Task: estimate the r²SCAN with HSE06 band edges result for a substitutional La impurity at the Ca site (La_Ca) in lakargiite (CaZrO3) (remark: further charges may be stable).
Answer: unpaired electrons (charge +1) 0.00 and unpaired electrons (charge 0) 1

Q: What does r²SCAN+rVV10 with HSE06 band edges give for an Al-site vacancy (V_Al) in AgZn2AlTe4 (I-42m) (remark: further charges may be stable)?
A: The unpaired electrons (charge 0) is 1, the unpaired electrons (charge -1) is 2, the unpaired electrons (charge -2) is 1 and the unpaired electrons (charge -3) is 0.00.

Task: estimate the r²SCAN with HSE06 band edges result for a substitutional Nb impurity at the Th site (Nb_Th) in ThNF (R-3m) (remark: further charges may be stable).
Answer: unpaired electrons (charge +1) 0.00 and unpaired electrons (charge 0) 1

Task: estimate the r²SCAN with HSE06 band edges result for a native Hf interstitial (Hf_i) in Hf3O3N2 (Cm).
Answer: unpaired electrons (charge -2) 0.00

Task: estimate the r²SCAN with HSE06 band edges result for a substitutional C impurity at the N site (C_N) in Ca(N3)2 (Fddd) (16g (0.12, 0.12, 0.5)) (remark: further charges may be stable).
Answer: unpaired electrons (charge 0) 1 and unpaired electrons (charge -1) 0.00

Q: What does r²SCAN with HSE06 band edges give for a Ta-on-Ga antisite defect (Ta_Ga) in SrGaTaO5 (C2/c) (remark: further charges may be stable)?
A: The unpaired electrons (charge +2) is 0.00, the unpaired electrons (charge +1) is 1 and the unpaired electrons (charge 0) is 0.00.

Task: estimate the r²SCAN with HSE06 band edges result for a substitutional Nb impurity at the Hf site (Nb_Hf) in Ag2HfF6 (P-62m) (remark: further charges may be stable).
Answer: unpaired electrons (charge +1) 0.00 and unpaired electrons (charge 0) 1

Q: What does r²SCAN+rVV10 with HSE06 band edges give for a substitutional vanadium impurity at the Zr site in Ba2ZrS4 (I4/mmm) (remark: The perfect crystal gains by a distortion that a defect or a carrier set off in another calculation, so it is probably unstable at 0 K, and these numbers are for the undistorted form)?
A: The unpaired electrons (charge +1) is 0.00, the unpaired electrons (charge 0) is 1 and the unpaired electrons (charge -1) is 2.